r2SCAN+rVV10 predicts that Ag3TaTe2Se2 [Cmm2, #35] (T = 300 K) has a median free path (heat carriers) of 60 nm, a median speed (heat carriers) of 1.1 km/s and a median lifetime (heat carriers) of 43 ps.

r2SCAN+U gives K2LiMn(CO3)(PO4) [P2_1/m, #11] an electrons per atom (filled shells, K 3p) of 6.0, a band centre from the valence band top (filled shells, K 3p) of -12.38 eV, an electrons per atom (filled shells, Mn 3d) of 5.2, a band centre from the valence band top (filled shells, Mn 3d) of -2.09 eV, an electrons per atom (filled shells, C 2p) of 1.4 and a band centre from the valence band top (filled shells, C 2p) of -6.94 eV.

r2SCAN+rVV10 shifted to the HSE06 gap predicts that Fr2TaOCl5 [I4mm, #107] has a refractive index at long wavelengths of 1.79, an electronic permittivity of 3.19, a refractive index at 589 nm of 1.82, a birefringence at long wavelengths of 0.011, a birefringence at 589 nm of 0.019 and a Abbe number of 32.

r2SCAN+rVV10 gives zircon-structured hafnium silicate (101) with a molybdenum(110) overlayer (remark: this method failed a lab check: a work of adhesion's change between two substrates) a work of separation of 1.73 J/m², a work of adhesion (at most twice the metal's surface energy) of 1.73 J/m² and a contact angle of 119 degrees.